First-principles data

Co3NiSi8 in Pm-3m, No. 221 by r2SCAN meta-GGA => plasma frequency 5.9 eV, Fermi velocity vF (rms) 0.84 ×10⁶ m/s, density of states at the Fermi level for both spins 0.24 per eV per atom, transport electron-phonon coupling constant 0.29, phonon energy ħω where cumulative λtr(ω) reaches λtr/2 35 meV, median phonon energy weighted by contribution to the resistivity at 77 K 19 meV